{"compound": "trigonal AgScS2", "space_group": "No. 164", "method": "r2SCAN+rVV10", "E_f [eV per atom]": -1.42}